Crystal, Space group, Method, Magnetic moment [μB per atom]
Ge3O5F2, Immm, r²SCAN+rVV10, 0.00